Within HSE06+BSE, Ta2O5 [Cmmm] (+3.6% biaxial strain in the (100) plane, other dimensions held) is found to have an E<sub>b</sub>^exc of the direct-exciton ground state of 0.486 eV, a lowest bright exciton energy of 3.589 eV and a BSE refractive index at 589 nm of 2.411. Experiment gives unstrained Ta2O5 (phase not stated) a refractive index of 2.24 (single crystal, at 514.5 nm). Within r2SCAN+SOC, InAl3PSb3 [R3m] is found to have a V/N of 28 Å3/atom.